DFT results

Compound  Symmetry  Theory  Result
SnSi2  #191  PET-OMat-S (machine-learned potential)  cell volume V (3 atoms) 61.77 Å³; volume per atom 20.59 Å³
alpha-copper(II) orthovanadate  -  r²SCAN+U  unit cell volume (13 atoms) 155.3 Å³
Cd2HgS2Te  #156  GGA-PBEsol  volume of the conventional unit cell 166.9 Å³; number of formula units Z 1
KTlCdSnTe4  #23  PBEsol+D3  cell volume V 500.2 Å³; number of formula units Z 2
Al2AsSb  #216  GGA-PBEsol  conventional cell volume 1667 Å³; number of atoms in the cell 64
In2GaTeSe2  #8  r²SCAN+D3(BJ)  cell volume (Z = 4) 717.7 Å³
Ni12Sn3Ge  #123  r²SCAN  volume of the conventional unit cell 194.7 Å³; number of formula units Z 1; volume per atom 12.17 Å³
CaYRh2  #225  SevenNet-l3i5 (machine-learned potential)  volume of the conventional unit cell 322.4 Å³; number of formula units Z 4; volume per atom 20.15 Å³
Cd5SSe3Te  #44  SG4  unit cell volume 572.9 Å³; number of formula units Z 2; volume per atom 28.65 Å³
CaLaSn6  #123  PET-OMAD-S (machine-learned potential)  conventional cell volume (Z = 1) 209.3 Å³
TiSnTe4  #156  rVV10  unit cell volume 187.1 Å³; number of atoms in the cell 6
MnNiZn2  #123  MACE-MPA-0 (machine-learned potential)  unit cell volume (4 atoms) 51.38 Å³; volume per atom 12.84 Å³